Simulation summary

B$_3$Ru$_2$ (P6$_3$/mmc, #194) | PBEsol+DMFT | electronic specific heat coefficient C$_{el}$/T 2.465 mJ/(mol K²)
BaO$_9$V$_4$ (P2/c, #13) | r²SCAN+U | entropy of lattice vibrations at 50 K 20 J/(mol K) | entropy of lattice vibrations at 100 K 64 J/(mol K) | entropy of lattice vibrations at 200 K 168 J/(mol K) | entropy of lattice vibrations at 298 K 260 J/(mol K) | entropy of lattice vibrations at 600 K 465 J/(mol K) | entropy of lattice vibrations at 1000 K 634 J/(mol K)
Ga$_4$Sr$_3$Zn$_7$ (C2/m, #12) | r2SCAN | E$_{hull}$ 88 meV/atom | E$_{coh}$ 2.24 eV atom⁻¹ | DOS at the Fermi level 0.33 per eV per atom | γ$_{bare}$ 11.1 mJ/(mol K²) | theoretical density 5.90 g/cm^3
Co$_2$CrMn (P4/mmm, #123) | r2SCAN | E$_{hull}$ 140 meV/atom | E$_{coh}$ 4.01 eV atom⁻¹ | DOS at the Fermi level 0.67 per eV per atom | γ$_{bare}$ 6.32 mJ/(mol K²) | theoretical density 7.81 g/cm^3
hcp Ni (P63/mmc), (10-11) surface, 3.7 Å film | PBEsol+DMFT | electronic specific heat coefficient C$_{el}$/T 43.68 mJ/(mol K²)
HfNiSi (Pnma, #62) | PBEsol, harmonic | PBEsol first phonon gap edge ratio (upper/lower, 1 if gapless) 1.48 | phonon zero-point energy (ZPE) with the PBEsol functional 42.0 meV/atom | harmonic lattice entropy at 298 K from PBEsol phonons 82.2 J/(mol K)
AuGaV$_2$ (P4/mmm, #123) | r2SCAN | E$_{hull}$ 0.0 meV/atom | E$_{coh}$ 4.20 eV atom⁻¹ | DOS at the Fermi level 0.35 per eV per atom | γ$_{bare}$ 3.28 mJ/(mol K²) | theoretical density 10.21 g/cm^3 | formation energy E$_f$ calculated with spin–orbit coupling (SOC) -0.318 eV atom⁻¹
Ca$_2$Ni$_2$Sn (Immm, #71) | r2SCAN | E$_{hull}$ 103 meV/atom | E$_{coh}$ 3.70 eV atom⁻¹ | DOS at the Fermi level 0.64 per eV per atom | γ$_{bare}$ 7.55 mJ/(mol K²) | theoretical density 5.09 g/cm^3 | formation energy E$_f$ calculated with spin–orbit coupling (SOC) -0.357 eV atom⁻¹
cinnabar-type mercury selenide (HgSe) | r²SCAN+rVV10 | entropy of lattice vibrations at 50 K 24.8 J/(mol K) | entropy of lattice vibrations at 100 K 48.6 J/(mol K) | entropy of lattice vibrations at 200 K 79.2 J/(mol K) | entropy of lattice vibrations at 298 K 98.2 J/(mol K) | entropy of lattice vibrations at 600 K 132.6 J/(mol K) | entropy of lattice vibrations at 1000 K 158.0 J/(mol K); vs experiment: HgSe (α, zincblende, F-43m): standard entropy 100.7 J/(mol K) (298.15 K, third-law value, low-temperature heat capacity)
Fe$_6$GaZn$_2$ (C2/m, #12) | r2SCAN | E$_{hull}$ 88 meV/atom | E$_{coh}$ 3.73 eV atom⁻¹ | DOS at the Fermi level 0.50 per eV per atom | γ$_{bare}$ 10.62 mJ/(mol K²) | theoretical density 7.98 g/cm^3
amorphous Al$_{0.61}$Si$_{0.39}$O$_{1.695}$ | r²SCAN+rVV10 (remark: a learned potential made the glass) | vibrational contribution to the entropy at 300 K 1.64 k_B per atom | E$_{ZPE}$ 96.7 meV/atom
CaCuMg$_6$O$_8$ (P4/mmm, #123) | r²SCAN+U | E$_{hull}$ 102 meV/atom | DOS at the Fermi level 0.04 per eV per atom | γ$_{bare}$ 1.6 mJ/(mol K²) | theoretical density 3.94 g/cm^3
amorphous Ta$_{0.52}$Ba$_{0.19}$Ti$_{0.17}$Zr$_{0.12}$O$_{2.07}$ | r²SCAN+rVV10 (remark: a learned potential made the glass) | vibrational contribution to the entropy at 300 K 2.55 k_B per atom | E$_{ZPE}$ 68.4 meV/atom
amorphous SiAlO$_x$N$_y$ (Si:Al = 95:5, O:N = 15:85) | r²SCAN+rVV10 (remark: a learned potential made the glass) | vibrational contribution to the entropy at 300 K 1.24 k_B per atom | E$_{ZPE}$ 110 meV/atom
Br$_5$K$_2$Ni (P4/mmm, #123) | r²SCAN+U+rVV10 | E$_{hull}$ 101 meV/atom | DOS at the Fermi level 0.25 per eV per atom | γ$_{bare}$ 4.80 mJ/(mol K²) | theoretical density 3.61 g/cm^3
Co$_2$P$_2$Zr (P$\bar{3}$m1, #164) | PBEsol+DMFT | electronic specific heat coefficient C$_{el}$/T 14.205 mJ/(mol K²)
CaTa2O6 (C2/m) | PBEsol | lowest zone-center optical phonon frequency (negative if imaginary) 114.9 cm^-1 | mean electronic dielectric constant ε$_∞$ 4.028 | average linear thermal expansion coefficient at 300 K 4.858 10⁻⁶/K | Grüneisen constant γ at 300 K 0.630 | C$_p$ at 300 K 171.27 J/(mol K) | standard entropy at 298.15 K 185.67 J/(mol K)
O$_5$Sn$_2$Sr (Pbam, #55) | PET-MAD, harmonic, at constant volume, on a structure that the potential relaxed and DFT didn't | lattice specific heat C$_v$ at 298 K (harmonic phonons, ML potential) 155.2 J/(mol K)
Ga$_4$NbRh$_5$ (P4/mmm, #123) | r2SCAN | E$_{hull}$ 9 meV/atom | E$_{coh}$ 5.20 eV atom⁻¹ | DOS at the Fermi level 0.31 per eV per atom | γ$_{bare}$ 7.4 mJ/(mol K²) | theoretical density 10.56 g/cm^3
SrCa2WO6 (R3) | r2SCAN | entropy of lattice vibrations at 50 K 16 J/(mol K) | entropy of lattice vibrations at 100 K 56 J/(mol K) | entropy of lattice vibrations at 200 K 141 J/(mol K) | entropy of lattice vibrations at 298 K 213 J/(mol K) | entropy of lattice vibrations at 600 K 366 J/(mol K) | entropy of lattice vibrations at 1000 K 488 J/(mol K)
CdAs$_2$O$_6$ (cadmium metaarsenate) (P$\bar{3}$1m, #162) | PBEsol | lowest zone-center optical phonon frequency (negative if imaginary) 130.1 cm^-1 | average linear thermal expansion coefficient at 300 K 7.210 10⁻⁶/K | Grüneisen constant γ at 300 K 1.087 | C$_p$ at 300 K 161.10 J/(mol K) | standard entropy at 298.15 K 155.43 J/(mol K)
Co$_3$Pt$_2$V$_3$ (Pmmm, #47) | r2SCAN | E$_{hull}$ 88 meV/atom | E$_{coh}$ 5.23 eV atom⁻¹ | DOS at the Fermi level 0.76 per eV per atom | γ$_{bare}$ 14.40 mJ/(mol K²) | theoretical density 11.66 g/cm^3 | formation energy E$_f$ calculated with spin–orbit coupling (SOC) -0.292 eV atom⁻¹
X2-Lu2SiO5 (C2/c) | r2SCAN | entropy of lattice vibrations at 50 K 12.8 J/(mol K) | entropy of lattice vibrations at 100 K 43.2 J/(mol K) | entropy of lattice vibrations at 200 K 104.8 J/(mol K) | entropy of lattice vibrations at 298 K 156.0 J/(mol K) | entropy of lattice vibrations at 600 K 270.4 J/(mol K) | entropy of lattice vibrations at 1000 K 365.6 J/(mol K)
Al$_4$Co$_8$NbTi$_3$ (Pm$\bar{3}$m, #221) | PBEsol+DMFT | electronic specific heat coefficient C$_{el}$/T 88.00 mJ/(mol K²)
Zr7TiSi4 (Amm2) | PBEsol+DMFT | electronic specific heat coefficient C$_{el}$/T 13.27 mJ/(mol K²)
CuSe (copper(II) selenide) (C2/m, #12) | PBEsol+DMFT | electronic specific heat coefficient C$_{el}$/T 1.788 mJ/(mol K²)
Ca5AgAu4 (P4/mmm) | r2SCAN | E$_{hull}$ 36 meV/atom | E$_{coh}$ 3.41 eV atom⁻¹ | DOS at the Fermi level 0.70 per eV per atom | γ$_{bare}$ 16.4 mJ/(mol K²) | theoretical density 7.66 g/cm^3 | formation energy E$_f$ calculated with spin–orbit coupling (SOC) -0.716 eV atom⁻¹
Al$_4$FeGe$_2$Y$_2$ (I4/mmm, #139) | PBEsol+DMFT | electronic specific heat coefficient C$_{el}$/T 10.593 mJ/(mol K²)
Ru2Zn6Ga (C2/m) | r2SCAN | E$_{hull}$ 83 meV/atom | E$_{coh}$ 2.83 eV atom⁻¹ | DOS at the Fermi level 0.29 per eV per atom | γ$_{bare}$ 6.03 mJ/(mol K²) | theoretical density 8.91 g/cm^3
MoSe$_3$Te$_3$W$_2$ (P3m1, #156) | PBEsol+DMFT | electronic specific heat coefficient C$_{el}$/T 6.912 mJ/(mol K²)
HfS3 (P21/m) | harmonic phonons in HSE06+D3 (as a correction to r²SCAN+rVV10's) | ω$_{upper}$/ω$_{lower}$ of the lowest phonon gap (HSE06, 1 if none) 1.49 | zero-point vibrational energy calculated with HSE06 44.8 meV/atom | vibrational contribution to the entropy at T = 298 K at the HSE06 level 106.8 J/(mol K) | heat capacity at 298 K in the harmonic approximation (HSE06) 87.6 J/(mol K)
Ba$_4$FeO$_8$Ta (Cmmm, #65) | r²SCAN+U | entropy of lattice vibrations at 50 K 34 J/(mol K) | entropy of lattice vibrations at 100 K 111 J/(mol K) | entropy of lattice vibrations at 200 K 255 J/(mol K) | entropy of lattice vibrations at 298 K 365 J/(mol K) | entropy of lattice vibrations at 600 K 588 J/(mol K) | entropy of lattice vibrations at 1000 K 762 J/(mol K)